Calculated properties

Formula & Space group & Theory & Remark & Compression modulus [GPa] & experimental value \\
\hline
cubic Sc$_3$AlO$_6$ & Ia$\bar{3}$ & DFT-r2SCAN & - & 190 & - \\
orthorhombic CuGe$_2$As$_3$ & Imm2 & DFT-r2SCAN & - & 72 & - \\
rhombohedral YScAsTe & R3m & DFT-PBEsol & - & 77 & - \\
orthorhombic Ge$_2$ON$_2$ & Cmc2$_1$ & DFT-r2SCAN & - & 48 & - \\
Sr2CuGa & R3m & r²SCAN+rVV10 & - & 22 & - \\
tetragonal Sr$_4$MnSnO$_8$ & P4/mmm & r²SCAN+U & - & 131 & - \\
ZnLi₂GeS₄ & Pna2₁ & DFT-r2SCAN & - & 46 & - \\
monoclinic Pb$_3$SSe$_2$ & C2/m & DFT-PBEsol & - & 56 & - \\
orthorhombic TiPTe & Immm & DFT-r2SCAN & - & 75 & - \\
cubic Ag$_4$InBi & F$\bar{4}$3m & DFT-r2SCAN & - & 77 & - \\
monoclinic FeCo$_6$Si$_3$ & P2$_1$/m & DFT-r2SCAN & - & 235 & - \\
cubic indium monotelluride & Fm$\bar{3}$m & DFT-PBEsol & - & 50 & bulk modulus 69.7 GPa (6-coordinate) \\
triclinic RbScHBP$_2$O$_9$ & P$\bar{1}$ & DFT-r2SCAN & - & 60 & - \\
Fe5Ir4 & I4/mmm & DFT-PBEsol & not the ground state & 241 & - \\
hexagonal Mg$_2$Ni$_3$Ga & P6$_3$/mmc & DFT-r2SCAN & - & 126 & - \\
trigonal Fe$_3$Co$_3$Ni$_4$ & P3m1 & EAM (force field) & - & 149 & - \\